Simulation summary

Q: What does r2SCAN+rVV10 give for NiTa2Se6 (No. 12)?
A: The main component V_zz of the EFG tensor at Ni is -9.14 ×10²¹ V/m², the EFG asymmetry (Ni) is 0.17, the Ni quadrupolar coupling constant C_Q (absolute value) is 35.8 MHz, the highest-frequency Ni NQR line is 18.0 MHz, the main component V_zz of the EFG tensor at Ta is -9.11 ×10²¹ V/m² and the EFG asymmetry (Ta) is 0.89.

Q: What does r2SCAN with hybrid band edges give for a 4H-SiC channel with an amorphous AlO1.29N0.14 dielectric (remark: a learned potential made the glass; this method failed a lab check: barrier for electrons)?
A: The conduction band step from 4H-SiC to AlO1.29N0.14 is 0.961 eV.

Task: estimate the HISS result for Li substituting for Si (site 2 of 3) in Nb5Si3 (No. 69) (substitution level 1/12).
Answer: D(E) averaged from about 0.4 eV below to about 0.4 eV above E_F 0.236 states/eV per atom

Q: What does r2SCAN give for Zn9Pd2Zr3 (No. 71)?
A: The product of resistivity and electron mean free path along the least favourable axis is 30.9 ×10⁻¹⁶ Ω m².

Q: What does HSE06 + SOC give for holes in CaGaO(BO3) (Ccc2) (remark: The holes are so heavy that they may hop rather than move in bands, which the calculation assumes)?
A: The peak relaxation-time-normalized power factor at 300 K is 7.7 ×10¹⁰ W/(m K² s), the peak relaxation-time-normalized power factor at 600 K is 11 ×10¹⁰ W/(m K² s) and the peak relaxation-time-normalized power factor at 900 K is 11 ×10¹⁰ W/(m K² s).

Task: estimate the SevenNet-0 (machine-learned potential) result for ordered In0.625Ga0.375As (No. 12).
Answer: enthalpy of formation -0.08 eV per atom

Q: What does HSE06 give for Cu3NbTe4 (I-42m)?
A: The computed E_g is 0.42 eV.

Q: What does r2SCAN+U and HSE06 give for CoLa3O6 (No. 36)?
A: The single-crystal elastic constant C11 is 179 GPa, the single-crystal elastic constant C12 is 69.3 GPa, the single-crystal elastic constant C13 is 87.9 GPa, the single-crystal elastic constant C22 is 178 GPa, the single-crystal elastic constant C23 is 83.1 GPa and the single-crystal elastic constant C33 is 227 GPa.

Task: estimate the r2SCAN result for W0.57Mo0.12B0.31 amorphous alloy (remark: a learned potential made the glass; this method failed its lab check).
Answer: κ_total(100 K) 1.98 W/(m K), κ_total(150 K) 2.82 W/(m K), κ_total(200 K) 3.62 W/(m K), κ_total(250 K) 4.42 W/(m K), κ_total(400 K) 6.83 W/(m K) and κ_total(500 K) 8.47 W/(m K)

Task: estimate the r2SCAN + SOC result for electrons in the conduction band of ScRbO2 (No. 166).
Answer: Seebeck coefficient S at T = 300 K and doping concentration 1e+18 cm⁻³ -542 μV K⁻¹, Seebeck coefficient S at T = 300 K and doping concentration 1e+19 cm⁻³ -346 μV K⁻¹, Seebeck coefficient S at T = 300 K and doping concentration 1e+20 cm⁻³ -162 μV K⁻¹ and Seebeck coefficient S at T = 300 K and doping concentration 1e+21 cm⁻³ -44 μV K⁻¹

Q: What does optB88-vdW give for ZrMo2O8 (P-3m1) (remark: doubtful: it relaxed to a cell whose proportions differ from the given one's by over 8%)?
A: The computed E_g is 2.93 eV.

Task: estimate the r2SCAN result for Ga2InPt8 (No. 12).
Answer: main component V_zz of the EFG tensor at In -9.99 ×10²¹ V/m², EFG asymmetry (In) 0.02, In quadrupolar coupling constant C_Q (absolute value) 186 MHz, highest-frequency In NQR line 31.1 MHz, main component V_zz of the EFG tensor at Ga -5.31 ×10²¹ V/m² and EFG asymmetry (Ga) 0.73